Simulation summary

| compound | symmetry | system | functional | result |
|---|---|---|---|---|
| Mn(BH4)2 | P-4n2, No. 118 | - | r2SCAN | minimum B–H interatomic distance 1.22 angstrom; minimum Mn–H interatomic distance 2.05 angstrom |
| TeSe3O | P1 | - | r2SCAN | directionally averaged hole effective mass (harmonic mean) 1.071 m_0 |
| ordered Ba0.5Sr0.5Mg5 | Pmmm, No. 47 | - | r2SCAN | Sr NQCC (absolute value) 6.46 MHz; frequency of the uppermost Sr NQR line 1.08 MHz |
| Ca2NiRhGe2 | P-4m2, No. 115 | - | r2SCAN | unscreened free-electron (Drude) plasma energy 3.76 eV; lowest bare plasma energy over all polarisations 2.98 eV; position of the lowest plasmon resonance 14.37 eV; solar-weighted absorptance of an optically thick sample 49 %; visible light transmittance of a 10 nm film 33 %; width of the hyperbolic region 0.00 eV |
| FeAsO4 | Imma, No. 74 | - | r²SCAN+U shifted to the HSE06 gap | direct absorption edge (α = 1 μm⁻¹) 3.72 eV; theoretical absorption onset relative to the band gap 0.13 eV; direct absorption edge (α = 10 μm⁻¹) 4.07 eV; absorption coefficient at 589 nm from direct transitions 0.00 per μm; limiting efficiency of a 0.5-micrometre-thick solar cell based on the direct absorption spectrum 0.5 % |
| C4H6O7Sr | P2_1, No. 4 | - | r²SCAN+rVV10 | effective mass of holes in the [101] direction 1.8 m_0; b-axis hole mass m_h,b 5.0 m_0 |
| Be2PN3 | Cmc21 | neutral Be vacancy, Be-rich | r2SCAN | unrelaxed E_form 7.68 eV; ΔM_net 2 μ_B |
| LaCuTe2 | P2/m, No. 10 | - | r²SCAN+rVV10 | volumetric mass density 6.28 g/cm^3; energy relative to competing phases 100 meV atom⁻¹; E_coh per atom 4.45 eV per atom |
| cubic Mg3NF3(100) with a rhombohedral Ge4As2Te7(0001) overlayer | - | - | r²SCAN+rVV10 with HSE06 band edges | VBO (Ge4As2Te7 relative to Mg3NF3) 1.83 eV; CBO (Ge4As2Te7 relative to Mg3NF3) -3.49 eV |
| AlAs3S5Cl4 | P2_1/m, No. 11 | - | HSE06 | theoretical band gap E_g 3.13 eV |
| Mn3Ga2Cl8 | C2/m, No. 12 | - | r²SCAN+U+rVV10 | minimum Mn–Cl interatomic distance 2.51 angstrom; minimum Ga–Cl interatomic distance 2.79 angstrom |
| Cu2HfTe3 | C2/m, No. 12 | Cu vacancy, 4i site at (0.29, 0, 0.58) | HSE06 | (0/-) thermodynamic transition level above the valence band edge 0.02 eV; (0/-) thermodynamic transition level below the conduction band edge 0.53 eV |
| SrPt2Ga | R-3m, No. 166 | - | r2SCAN | mean Sr Bader volume 17.2 Å^3; mean Pt Bader volume 22.9 Å^3; mean Ga Bader volume 13.6 Å^3 |
| AlBAs2 | P-4m2, No. 115 | - | PET-MAD-S 1.6 (machine-learned potential) | lowest optical phonon frequency at Γ (imaginary shown as negative) 91.12 cm^-1 |
| KHIBr | Pm, No. 6 | - | r²SCAN+rVV10 | mean K Bader volume 22.8 Å^3; mean H Bader volume 5.0 Å^3; mean I Bader volume 56.1 Å^3; mean Br Bader volume 43.8 Å^3 |
| MgAl4O7 | C2/c, No. 15 | mobile electrons | r²SCAN + spin-orbit coupling | Seebeck coefficient (1e+18 cm⁻³ doping, 900 K) -522 μV/K; Seebeck coefficient (1e+19 cm⁻³ doping, 900 K) -326 μV/K; Seebeck coefficient (1e+20 cm⁻³ doping, 900 K) -146 μV/K |